Hg3BeS4 (space group I-42m) was studied in r²SCAN (remark: signs depend on the cell's orientation), where its bare electronic contribution to r41 equals 3.44 pm/V and its bare electronic contribution to r63 equals 3.31 pm/V.
CaSb2S4 (space group C2, no. 5) was studied in r2SCAN and r2SCAN+rVV10 (remark: signs depend on the cell's orientation), where its bare electronic contribution to r63 equals 0.39 pm/V, its bare electronic contribution to r41 equals 0.40 pm/V, its bare electronic contribution to r22 equals -0.97 pm/V, its bare electronic contribution to r32 equals 0.44 pm/V, its bare electronic contribution to r12 equals -0.40 pm/V and its bare electronic contribution to r61 equals -0.56 pm/V.
Ag2Al2Te3Se (space group C2, no. 5) was studied in r2SCAN and r2SCAN+rVV10 (remark: signs depend on the cell's orientation), where its bare electronic contribution to r43 equals -2.23 pm/V, its bare electronic contribution to r32 equals -2.25 pm/V, its bare electronic contribution to r63 equals -1.74 pm/V, its bare electronic contribution to r12 equals 1.65 pm/V, its bare electronic contribution to r52 equals -1.74 pm/V and its bare electronic contribution to r61 equals 1.61 pm/V.
CdBeO2 (space group Pna21, no. 33) was studied in r²SCAN (remark: signs depend on the cell's orientation), where its bare electronic contribution to r33 equals 1.11 pm/V, its bare electronic contribution to r13 equals -1.21 pm/V, its bare electronic contribution to r51 equals -1.14 pm/V, its bare electronic contribution to r23 equals -0.03 pm/V and its bare electronic contribution to r42 equals -0.03 pm/V.
Within r²SCAN, AsPO5 (space group P212121) (remark: signs depend on the cell's orientation) is found to have a bare electronic contribution to r63 of -0.12 pm/V, a bare electronic contribution to r52 of -0.11 pm/V and a bare electronic contribution to r41 of -0.12 pm/V.
Within r²SCAN, Mg2SeS (space group P3m1) (remark: signs depend on the cell's orientation) is found to have a bare electronic contribution to r33 of 0.06 pm/V, a bare electronic contribution to r13 of -0.25 pm/V, a bare electronic contribution to r51 of -0.24 pm/V and a bare electronic contribution to r22 of 0.00 pm/V.
Within r²SCAN, GeRuSe (space group Pmn21, no. 31) (remark: signs depend on the cell's orientation) is found to have a bare electronic contribution to r33 of 2.93 pm/V, a bare electronic contribution to r51 of 0.93 pm/V, a bare electronic contribution to r13 of 1.24 pm/V, a bare electronic contribution to r42 of -0.14 pm/V and a bare electronic contribution to r23 of -0.15 pm/V.
Ba2SiSe5 (space group Cm, no. 8) was studied in r2SCAN and r2SCAN+rVV10 (remark: signs depend on the cell's orientation), where its bare electronic contribution to r33 equals -4.75 pm/V, its bare electronic contribution to r11 equals 2.31 pm/V, its bare electronic contribution to r21 equals 2.82 pm/V, its bare electronic contribution to r62 equals 2.95 pm/V, its bare electronic contribution to r13 equals 1.37 pm/V and its bare electronic contribution to r42 equals 0.09 pm/V.
4H-cadmium dibromide was studied in r2SCAN and r2SCAN+rVV10 (remark: signs depend on the cell's orientation), where its bare electronic contribution to r33 equals 0.20 pm/V, its bare electronic contribution to r51 equals 0.16 pm/V and its bare electronic contribution to r13 equals 0.14 pm/V.
dicesium trisulfide (space group Cmc21, no. 36) was studied in r2SCAN and r2SCAN+rVV10 (remark: signs depend on the cell's orientation), where its bare electronic contribution to r33 equals -9.26 pm/V, its bare electronic contribution to r51 equals -5.14 pm/V, its bare electronic contribution to r13 equals -4.26 pm/V, its bare electronic contribution to r42 equals -1.30 pm/V and its bare electronic contribution to r23 equals -1.34 pm/V.
Within r2SCAN and r2SCAN+rVV10, MgHgSn2P4 (space group I-4) (remark: signs depend on the cell's orientation) is found to have a bare electronic contribution to r63 of -3.94 pm/V, a bare electronic contribution to r41 of -3.94 pm/V, a bare electronic contribution to r51 of 0.03 pm/V and a bare electronic contribution to r13 of 0.03 pm/V.
InAlSb2 (space group I-42d, no. 122) was studied in r2SCAN and r2SCAN+rVV10 (remark: signs depend on the cell's orientation), where its bare electronic contribution to r63 equals -3.98 pm/V and its bare electronic contribution to r41 equals -4.06 pm/V.
alpha-eucryptite (LiAlSiO4) (space group R3, no. 146) was studied in r²SCAN (remark: signs depend on the cell's orientation), where its bare electronic contribution to r33 equals 0.01 pm/V, its bare electronic contribution to r22 equals -0.01 pm/V, its bare electronic contribution to r51 equals 0.00 pm/V, its bare electronic contribution to r11 equals 0.00 pm/V, its bare electronic contribution to r13 equals 0.00 pm/V and its bare electronic contribution to r41 equals 0.00 pm/V.